Simulation summary

We ran HSE06 on Ag2PdAlF6 in P-1, no. 2 and found that its calculated minimum direct band gap is 2.67 eV.
We ran HSE06 on HfNb3O6 in R-3, no. 148 and found that its calculated minimum direct band gap is 2.23 eV.
We ran HSE06 on Rb2Sn2(NH3) in P21/c, no. 14 and found that its calculated minimum direct band gap is 1.73 eV, its bandgap calculated with spin–orbit coupling (SOC) is 1.67 eV and its calculated smallest direct gap including spin–orbit coupling (SOC) is 1.69 eV.
We ran HSE06 on SrCuIrO6 in C2, no. 5 and found that its calculated minimum direct band gap is 1.72 eV.